DFT results

| Formula | Space group | Functional | Result |
|---|---|---|---|
| monoclinic Ba₃FeSb₂O₉ | C2/m | r2SCAN+U | Sb 5p orbital occupancy per atom 1.1; EF-referenced center of mass of the occupied Sb 5p partial DOS -6.21 eV; O 2p orbital occupancy per atom 5.2; EF-referenced center of mass of the occupied O 2p partial DOS -3.60 eV |
| K5MnCl8 | Cmmm | r2SCAN+U+rVV10 | K 3p orbital occupancy per atom 6.0; centre of gravity of the occupied K 3p states with respect to the top of the valence band -11.55 eV; Mn 3d orbital occupancy per atom 5.0; centre of gravity of the occupied Mn 3d states with respect to the top of the valence band -3.65 eV; Cl 3p orbital occupancy per atom 5.7; centre of gravity of the occupied Cl 3p states with respect to the top of the valence band -1.43 eV |